Y2Sc3Ir2 intermetallic [#12]
functional: DFT-r2SCAN
N_4d(EF) of Y in states/(eV·Y atom): 1.04
N_3d(EF) of Sc in states/(eV·Sc atom): 0.86
N_5d(EF) of Ir in states/(eV·Ir atom): 0.17

palladium iridium telluride PdIrTe6 [#148]
functional: r2SCAN+rVV10
N_4d(EF) of Pd in states/(eV·Pd atom): 0.30
N_5d(EF) of Ir in states/(eV·Ir atom): 0.45
N_5s(EF) of Te in states/(eV·Te atom): 0.032
N_5p(EF) of Te in states/(eV·Te atom): 0.48

CrB4 [Immm]
functional: DFT-r2SCAN
N_3d(EF) of Cr in states/(eV·Cr atom): 0.29
N_2p(EF) of B in states/(eV·B atom): 0.033

palladium platinum selenide Pd3PtSe8 [#166]
functional: r2SCAN+rVV10
N_4d(EF) of Pd in states/(eV·Pd atom): 0.12
N_5d(EF) of Pt in states/(eV·Pt atom): 0.019
N_4p(EF) of Se in states/(eV·Se atom): 0.19

indium molybdenum oxide InMo4O6 [#127]
functional: r2SCAN+U
N_5s(EF) of In in states/(eV·In atom): 0.067
N_5p(EF) of In in states/(eV·In atom): 0.35
N_4d(EF) of Mo in states/(eV·Mo atom): 0.20
N_2p(EF) of O in states/(eV·O atom): 0.035

cerium osmium arsenide CeOs4As12 [#204]
functional: DFT-r2SCAN
N_5d(EF) of Ce in states/(eV·Ce atom): 0.015
N_4f(EF) of Ce in states/(eV·Ce atom): 1.35
N_5d(EF) of Os in states/(eV·Os atom): 0.085
N_4s(EF) of As in states/(eV·As atom): 0.004
N_4p(EF) of As in states/(eV·As atom): 0.060

rubidium bismuth uranium selenide Rb3BiU3Se8 [#166]
functional: r2SCAN+rVV10
N_6s(EF) of Bi in states/(eV·Bi atom): 0.00
N_6p(EF) of Bi in states/(eV·Bi atom): 0.007
N_6d(EF) of U in states/(eV·U atom): 0.11
N_5f(EF) of U in states/(eV·U atom): 0.86
N_4p(EF) of Se in states/(eV·Se atom): 0.058

YMg6Hf [Cmmm]
functional: DFT-r2SCAN
N_4d(EF) of Y in states/(eV·Y atom): 0.92
N_5d(EF) of Hf in states/(eV·Hf atom): 1.29

Ti7SiN8 [Fm-3m]
functional: DFT-r2SCAN
N_3d(EF) of Ti in states/(eV·Ti atom): 0.92
N_3p(EF) of Si in states/(eV·Si atom): 0.016
N_2p(EF) of N in states/(eV·N atom): 0.095

Nb5Pt4Cu [P4/mmm]
functional: DFT-r2SCAN
N_4d(EF) of Nb in states/(eV·Nb atom): 0.78
N_5d(EF) of Pt in states/(eV·Pt atom): 0.30
N_3d(EF) of Cu in states/(eV·Cu atom): 0.19

BaMg4Zn9 [I4/mcm]
functional: DFT-r2SCAN
N_5d(EF) of Ba in states/(eV·Ba atom): 0.68
N_3d(EF) of Zn in states/(eV·Zn atom): 0.004

YCu2In5 [Immm]
functional: DFT-r2SCAN
N_4d(EF) of Y in states/(eV·Y atom): 0.58
N_3d(EF) of Cu in states/(eV·Cu atom): 0.063
N_5s(EF) of In in states/(eV·In atom): 0.078
N_5p(EF) of In in states/(eV·In atom): 0.20